Simulation summary

Q: What does r²SCAN with HSE06 band edges give for Sn vacancy in pyrite-type SnO2 [Pa-3] (in the growth that favours it most) (remark: further charges may be stable)?
A: The defect formation energy ΔHD,q (q = +4, EF = EV) is 2.92 eV, the defect formation energy ΔHD,q (q = +3, EF = EV) is 3.96 eV, the defect formation energy ΔHD,q (q = +2, EF = EV) is 5.23 eV, the defect formation energy ΔHD,q (q = +1, EF = EV) is 6.87 eV, the defect formation energy ΔHD,q (q = 0, EF = EV) is 8.31 eV and the defect formation energy ΔHD,q (q = -1, EF = EV) is 10.45 eV.

Task: estimate the r²SCAN result for Ni5Ga3Si2 [Cmcm].
Answer: occupation n_3d per Ni atom 8.9, barycentre of the filled part of the Ni 3d band referenced to the Fermi energy -2.45 eV, occupation n_4s per Ga atom 1.1, barycentre of the filled part of the Ga 4s band referenced to the Fermi energy -7.41 eV, occupation n_4p per Ga atom 2.3 and barycentre of the filled part of the Ga 4p band referenced to the Fermi energy -4.64 eV

Task: estimate the r²SCAN result for La3MoN5 [I4/mcm].
Answer: average Bader charge of La 1.90 e, average Bader charge of Mo 2.07 e and average Bader charge of N -1.56 e

Q: What does r²SCAN give for Ca8ZnIn2 [C2/m]?
A: The E_form is -0.3 eV atom⁻¹.

Q: What does r²SCAN give for RhPd3Si2 [Pmc21] (remark: metallic, and in good metals electrons carry most of the heat)?
A: The Pugh's ductility index (B/G) is 3.47, the speed of sound (longitudinal) is 5.31 km s⁻¹, the transverse wave speed cT is 2.42 km s⁻¹, the mean acoustic wave velocity is 2.73 km s⁻¹, the θ_Debye is 339 K and the minimum phonon thermal conductivity is 0.98 W/mK.

Q: What does r²SCAN give for BeHg2S3 [Imm2]?
A: The softest optical mode frequency at q = 0 (negative if unstable) is 23.38 cm-1, the isotropic average of the lattice thermal conductivity tensor at room temperature is 1.460 W/mK and the average κL at room temperature (isotopically pure) is 1.464 W/mK.

Q: What does r²SCAN give for InAsO4 [Cmcm]?
A: The hull distance is 0.0 meV/atom, the cohesive energy (E_coh) is 4.37 eV atom⁻¹ and the mass density is 5.36 g/cm³.

Task: estimate the r²SCAN result for AuPF6 [Fm-3m] (remark: doubtful).
Answer: cell volume per atom 17 A^3/atom

Q: What does r²SCAN with HSE06 band edges give for H in an interstitial position in Ca3Ge2As4 [P21/c] (under the most favorable growth conditions for the defect) (remark: further charges may be stable)?
A: The E_form (EF at midgap) is 1.38 eV.

Task: estimate the r²SCAN+rVV10 result for RbBi2 [Fd-3m].
Answer: Fermi-level density of states g(EF) in the presence of SOC 0.39 per eV per atom

Q: What does r²SCAN+rVV10 with HSE06 band edges give for Mg vacancy in MgCd4Te5 [I-4m2] (in the growth that favours it most) (remark: further charges may be stable)?
A: The E_form (EF at midgap) is 1.30 eV.

Q: What does r²SCAN+rVV10 give for P63/mmc YCuO2(11-20) on Pm-3m BaSnO3(100)?
A: The work of separation per unit area is 1.76 J/m², the shortest distance across the interface is 2.08 Å and the interface dipole Δ is -0.225 eV.